According to HSE06+SOC, HgGeSe (space group #156) has an intrinsic Seebeck coefficient at 300 K of -53 uV/K, an intrinsic Seebeck coefficient at 600 K of -49 uV/K and an intrinsic Seebeck coefficient at 900 K of -52 uV/K.
At the r2SCAN+SOC level, SnZnCu2Te3Se (space group #8) (remark: The undoped crystal's own electrons and holes change the coefficient by 10 μV/K or more up to 10²⁰ per cm³ at 300 K, up to 10²⁰ at 600 K and up to 10²⁰ at 900 K, and the second set's often at heavier doping and lower temperature too. Those values, of which some even have their sign reversed, hang on the overlap, and on giving electrons and holes the same relaxation time. r2SCAN can close a real gap. HSE06 gives these bands a gap of 0.27 eV) shows an intrinsic Seebeck coefficient at 300 K of 5 uV/K, an intrinsic Seebeck coefficient at 600 K of -7 uV/K and an intrinsic Seebeck coefficient at 900 K of -11 uV/K.
At the r2SCAN+SOC level, GaBa2SbO (space group #11) (remark: The undoped crystal's own electrons and holes change the coefficient by 10 μV/K or more up to 10¹⁹ per cm³ at 600 K and up to 10²⁰ at 900 K, and the second set's often at heavier doping and lower temperature too. Those values, of which some even have their sign reversed, hang on the gap, and on giving electrons and holes the same relaxation time. r2SCAN usually makes a gap too narrow. HSE06 gives these bands a gap of 0.51 eV) shows an intrinsic Seebeck coefficient at 600 K of -128 uV/K and an intrinsic Seebeck coefficient at 900 K of -96 uV/K.
According to HSE06+SOC, ordered ZrSe0.5S1.5 (space group #31) has an intrinsic Seebeck coefficient along the a axis at 900 K of -97 uV/K, a thermoelectric power of the undoped crystal parallel to the b axis at 900 K of -313 uV/K and a thermoelectric power of the undoped crystal parallel to the c axis at 900 K of 950 uV/K.
At the r2SCAN+SOC level, Sn2Cd2Sb3P (space group #5) (remark: The undoped crystal's own electrons and holes change the coefficient by 10 μV/K or more up to 10¹⁸ per cm³ at 300 K, up to 10¹⁹ at 600 K and up to 10²⁰ at 900 K, and the second set's often at heavier doping and lower temperature too. Those values, of which some even have their sign reversed, hang on the gap, and on giving electrons and holes the same relaxation time. r2SCAN usually makes a gap too narrow. HSE06 gives these bands a gap of 0.26 eV) shows an intrinsic Seebeck coefficient at 600 K of -70 uV/K and an intrinsic Seebeck coefficient at 900 K of -76 uV/K.
At the r2SCAN+SOC level, Pd3Ca2Ge (space group #166) (remark: The undoped crystal's own electrons and holes change the coefficient by 10 μV/K or more up to 10²¹ per cm³ at 300 K, up to 10²¹ at 600 K and up to 10²¹ at 900 K, and the second set's often at heavier doping and lower temperature too. Those values, of which some even have their sign reversed, hang on the overlap, and on giving electrons and holes the same relaxation time) shows an intrinsic Seebeck coefficient at 300 K of -8 uV/K, an intrinsic Seebeck coefficient at 600 K of -13 uV/K and an intrinsic Seebeck coefficient at 900 K of -17 uV/K.
At the r2SCAN+SOC level, HgAg2SiTeSe3 (space group #8) (remark: The undoped crystal's own electrons and holes change the coefficient by 10 μV/K or more up to 10¹⁹ per cm³ at 600 K and up to 10²⁰ at 900 K, and the second set's often at heavier doping and lower temperature too. Those values, of which some even have their sign reversed, hang on the gap, and on giving electrons and holes the same relaxation time. r2SCAN usually makes a gap too narrow. HSE06 gives these bands a gap of 0.81 eV) shows a Seebeck coefficient S of the undoped material in its most conductive direction at 300 K of -223 uV/K, a Seebeck coefficient S of the undoped material in its most conductive direction at 600 K of -83 uV/K, a Seebeck coefficient S of the undoped material in its most conductive direction at 900 K of -61 uV/K, a zero-doping Seebeck coefficient at 300 K in the second most conductive principal direction of -447 uV/K, a zero-doping Seebeck coefficient at 600 K in the second most conductive principal direction of -227 uV/K and a zero-doping Seebeck coefficient at 900 K in the second most conductive principal direction of -205 uV/K.
At the HSE06+SOC level, ordered Hg0.5Zn0.5Te (space group #122) shows an intrinsic Seebeck coefficient along the a axis at 600 K of -473 uV/K, an intrinsic Seebeck coefficient along the a axis at 900 K of -307 uV/K, a thermoelectric power of the undoped crystal parallel to the c axis at 600 K of -458 uV/K and a thermoelectric power of the undoped crystal parallel to the c axis at 900 K of -293 uV/K.
According to HSE06+SOC, Si2BP (space group #122) has an intrinsic Seebeck coefficient along the a axis at 600 K of -180 uV/K, an intrinsic Seebeck coefficient along the a axis at 900 K of -108 uV/K, a thermoelectric power of the undoped crystal parallel to the c axis at 600 K of 526 uV/K and a thermoelectric power of the undoped crystal parallel to the c axis at 900 K of 379 uV/K.
At the r2SCAN+SOC level, α-As2Te3 (remark: The undoped crystal's own electrons and holes change the coefficient by 10 μV/K or more up to 10¹⁹ per cm³ at 600 K and up to 10²⁰ at 900 K, and the second set's often at heavier doping and lower temperature too. Those values, of which some even have their sign reversed, hang on the gap, and on giving electrons and holes the same relaxation time. r2SCAN usually makes a gap too narrow. HSE06 gives these bands a gap of 0.58 eV) shows a thermopower S at 300 K (undoped, direction of third-highest electrical conductivity) of -457 uV/K, a thermopower S at 600 K (undoped, direction of third-highest electrical conductivity) of -311 uV/K and a thermopower S at 900 K (undoped, direction of third-highest electrical conductivity) of -171 uV/K.
According to HSE06+SOC, β-SnSe has an intrinsic Seebeck coefficient along the a axis at 300 K of 775 uV/K, an intrinsic Seebeck coefficient along the a axis at 600 K of 471 uV/K, an intrinsic Seebeck coefficient along the a axis at 900 K of 341 uV/K, a thermoelectric power of the undoped crystal parallel to the b axis at 300 K of -714 uV/K, a thermoelectric power of the undoped crystal parallel to the b axis at 600 K of -471 uV/K and a thermoelectric power of the undoped crystal parallel to the b axis at 900 K of -388 uV/K.
At the r2SCAN+SOC level, PtBaGe (space group #198) (remark: The undoped crystal's own electrons and holes change the coefficient by 10 μV/K or more up to 10²¹ per cm³ at 300 K, up to 10²¹ at 600 K and up to 10²¹ at 900 K, and the second set's often at heavier doping and lower temperature too. Those values hang on the overlap, and on giving electrons and holes the same relaxation time. HSE06 gives these bands no gap) shows an intrinsic Seebeck coefficient at 300 K of 6 uV/K, an intrinsic Seebeck coefficient at 600 K of 11 uV/K and an intrinsic Seebeck coefficient at 900 K of 16 uV/K.
At the HSE06+SOC level, Cu2YLaO2Te2 (space group #99) shows an intrinsic Seebeck coefficient along the a axis at 900 K of 590 uV/K and a thermoelectric power of the undoped crystal parallel to the c axis at 900 K of -877 uV/K.
According to r2SCAN+SOC, CdHgSeS (space group #160) (remark: The undoped crystal's own electrons and holes change the coefficient by 10 μV/K or more up to 10¹⁸ per cm³ at 300 K, up to 10¹⁹ at 600 K and up to 10²⁰ at 900 K, and the second set's often at heavier doping and lower temperature too. Those values, of which some even have their sign reversed, hang on the gap, and on giving electrons and holes the same relaxation time. r2SCAN usually makes a gap too narrow. HSE06 gives these bands a gap of 0.58 eV) has an intrinsic Seebeck coefficient along the a axis at 300 K of -180 uV/K, an intrinsic Seebeck coefficient along the a axis at 600 K of -106 uV/K, an intrinsic Seebeck coefficient along the a axis at 900 K of -81 uV/K, a thermoelectric power of the undoped crystal parallel to the c axis at 300 K of -251 uV/K, a thermoelectric power of the undoped crystal parallel to the c axis at 600 K of -172 uV/K and a thermoelectric power of the undoped crystal parallel to the c axis at 900 K of -151 uV/K.
At the HSE06+SOC level, Mg2Ba2P3 (space group #12) shows a Seebeck coefficient S of the undoped material in its most conductive direction at 600 K of -218 uV/K, a Seebeck coefficient S of the undoped material in its most conductive direction at 900 K of -180 uV/K, a zero-doping Seebeck coefficient at 600 K in the second most conductive principal direction of 115 uV/K, a thermopower S at 600 K (undoped, direction of third-highest electrical conductivity) of -628 uV/K and a thermopower S at 900 K (undoped, direction of third-highest electrical conductivity) of -460 uV/K.
According to HSE06+SOC, Ca6Si2NF (space group Fm-3m) has an intrinsic Seebeck coefficient at 600 K of 58 uV/K and an intrinsic Seebeck coefficient at 900 K of 64 uV/K.
At the HSE06+SOC level, LiSbS2 (space group #15) shows an intrinsic Seebeck coefficient at 600 K of -38 uV/K and an intrinsic Seebeck coefficient at 900 K of -77 uV/K.
At the HSE06+SOC level, In4BiAgS8 (space group #160) shows an intrinsic Seebeck coefficient along the a axis at 600 K of -403 uV/K, an intrinsic Seebeck coefficient along the a axis at 900 K of -280 uV/K, a thermoelectric power of the undoped crystal parallel to the c axis at 600 K of -335 uV/K and a thermoelectric power of the undoped crystal parallel to the c axis at 900 K of -236 uV/K.
According to HSE06+SOC, BeSnAsP (space group Cc) has an intrinsic Seebeck coefficient at 900 K of 14 uV/K.
According to r2SCAN+SOC, Al2Zn3Te6 (space group #146) has an intrinsic Seebeck coefficient at 900 K of -217 uV/K.
At the HSE06+SOC level, Sb4Se3 (space group R-3m) shows an intrinsic Seebeck coefficient at 300 K of 35 uV/K, an intrinsic Seebeck coefficient at 600 K of 35 uV/K and an intrinsic Seebeck coefficient at 900 K of 12 uV/K.
According to r2SCAN+SOC, SnTeSe4 (space group #10) (remark: The undoped crystal's own electrons and holes change the coefficient by 10 μV/K or more up to 10²⁰ per cm³ at 300 K, up to 10²⁰ at 600 K and up to 10²¹ at 900 K, and the second set's often at heavier doping and lower temperature too. Those values hang on the overlap, and on giving electrons and holes the same relaxation time. r2SCAN can close a real gap. HSE06 gives these bands a gap of 0.22 eV) has a thermopower S at 300 K (undoped, direction of third-highest electrical conductivity) of 25 uV/K, a thermopower S at 600 K (undoped, direction of third-highest electrical conductivity) of 32 uV/K and a thermopower S at 900 K (undoped, direction of third-highest electrical conductivity) of 16 uV/K.
At the r2SCAN+SOC level, TeSe (space group #1) (remark: The undoped crystal's own electrons and holes change the coefficient by 10 μV/K or more up to 10¹⁸ per cm³ at 600 K and up to 10¹⁹ at 900 K, and the second set's often at heavier doping and lower temperature too. Those values hang on the gap, and on giving electrons and holes the same relaxation time. r2SCAN usually makes a gap too narrow. HSE06 gives these bands a gap of 0.86 eV) shows an intrinsic Seebeck coefficient at 300 K of -227 uV/K, an intrinsic Seebeck coefficient at 600 K of -17 uV/K and an intrinsic Seebeck coefficient at 900 K of 82 uV/K.
At the HSE06+SOC level, CaGaSn (space group P63/mmc) shows an intrinsic Seebeck coefficient along the a axis at 300 K of -13 uV/K, an intrinsic Seebeck coefficient along the a axis at 600 K of -29 uV/K, an intrinsic Seebeck coefficient along the a axis at 900 K of -41 uV/K and a thermoelectric power of the undoped crystal parallel to the c axis at 900 K of -23 uV/K.
At the HSE06+SOC level, SnZnLa2S5 (space group #36) shows an intrinsic Seebeck coefficient at 600 K of -80 uV/K and an intrinsic Seebeck coefficient at 900 K of -115 uV/K.
According to r2SCAN+SOC, GaMgAgSe3 (space group #8) (remark: The undoped crystal's own electrons and holes change the coefficient by 10 μV/K or more up to 10¹⁹ per cm³ at 900 K, and the second set's often at heavier doping and lower temperature too. Those values hang on the gap, and on giving electrons and holes the same relaxation time. r2SCAN usually makes a gap too narrow. HSE06 gives these bands a gap of 1.30 eV) has an intrinsic Seebeck coefficient at 600 K of -404 uV/K and an intrinsic Seebeck coefficient at 900 K of -271 uV/K.
At the r2SCAN+SOC level, TiBaN2 (space group #129) (remark: The undoped crystal's own electrons and holes change the coefficient by 10 μV/K or more up to 10¹⁸ per cm³ at 900 K, and the second set's often at heavier doping and lower temperature too. Those values hang on the gap, and on giving electrons and holes the same relaxation time. r2SCAN usually makes a gap too narrow. HSE06 gives these bands a gap of 1.74 eV) shows an intrinsic Seebeck coefficient at 600 K of -362 uV/K and an intrinsic Seebeck coefficient at 900 K of -212 uV/K.
According to r2SCAN+SOC, MoTe2 (space group #187) (remark: The undoped crystal's own electrons and holes change the coefficient by 10 μV/K or more up to 10¹⁹ per cm³ at 900 K, and the second set's often at heavier doping and lower temperature too. Those values hang on the gap, and on giving electrons and holes the same relaxation time. r2SCAN usually makes a gap too narrow. HSE06 gives these bands a gap of 1.17 eV) has an intrinsic Seebeck coefficient along the a axis at 600 K of -150 uV/K and an intrinsic Seebeck coefficient along the a axis at 900 K of -57 uV/K.
According to HSE06+SOC, TeSe2 (space group #166) has an intrinsic Seebeck coefficient at 300 K of -258 uV/K, an intrinsic Seebeck coefficient at 600 K of -114 uV/K and an intrinsic Seebeck coefficient at 900 K of -67 uV/K.
At the r2SCAN+SOC level, 3C-SiC (space group #216) shows an intrinsic Seebeck coefficient at 900 K of -363 uV/K.
According to r2SCAN+SOC, GeB3 (space group #74) has an intrinsic Seebeck coefficient at 900 K of -394 uV/K.
At the HSE06+SOC level, Cs2Te3 (space group Cmc21) shows an intrinsic Seebeck coefficient along the a axis at 600 K of -706 uV/K, an intrinsic Seebeck coefficient along the a axis at 900 K of -511 uV/K, a thermoelectric power of the undoped crystal parallel to the c axis at 600 K of -651 uV/K and a thermoelectric power of the undoped crystal parallel to the c axis at 900 K of -492 uV/K.